Crystal, Space group, Case, Theory, Result
CuZn2AlS4, "I-42m, tetragonal", "temperature: 300, bands: hse06, carriers: holes, doping: 19", "strained cells' levels (r2SCAN, without spin-orbit coupling)", deformation potential constant for holes 0.6 eV
CuBe2GaS4, I-4, "temperature: 300, bands: hse06, carriers: holes, doping: 19", "strained cells' levels (r2SCAN, without spin-orbit coupling)", deformation potential constant for holes 1.1 eV
LiSbTe2, "R-3m, rhombohedral", "temperature: 600, carriers: holes, doping: 19", DFT-r2SCAN, deformation potential constant for holes 2.3 eV; clamped-ion permittivity ε∞ used for AMSET transport calculations 17.3
Al2GeI2, "I-4m2, tetragonal", "temperature: 300, bands: hse06, carriers: holes, doping: 19", "strained cells' levels (r2SCAN, without spin-orbit coupling)", deformation potential constant for holes 3.4 eV
NaSbTe2, "R-3m, rhombohedral", "temperature: 600, carriers: holes, doping: 19", DFT-PBEsol, deformation potential constant for holes 2.2 eV; clamped-ion permittivity ε∞ used for AMSET transport calculations 16.3; ε_static as supplied to AMSET 50.1; effective polar phonon frequency in energy units 20 meV; AMSET input longitudinal modulus 55 GPa
Li2Mg2Se3, R-3m, "temperature: 300, bands: hse06, carriers: holes, doping: 19", "strained cells' levels (r2SCAN, without spin-orbit coupling)", deformation potential constant for holes 3.0 eV
AuBI4, "P-42c, tetragonal", "temperature: 300, bands: hse06, carriers: holes, doping: 19", "strained cells' levels (r2SCAN, without spin-orbit coupling)", deformation potential constant for holes 2.4 eV
InGa2AsP2, "Imm2, orthorhombic", "temperature: 300, carriers: holes, doping: 19", DFT-r2SCAN, deformation potential constant for holes 3.4 eV; clamped-ion permittivity ε∞ used for AMSET transport calculations 10.2
Mg2Zn3SeS4, "I-4m2, tetragonal", -, "strained cells' levels (r2SCAN, without spin-orbit coupling)", deformation potential constant for holes 2.1 eV
Li4MgSeS2, "R3m, rhombohedral", "temperature: 300, bands: hse06, carriers: holes, doping: 19", "strained cells' levels (r2SCAN, without spin-orbit coupling)", deformation potential constant for holes 2.9 eV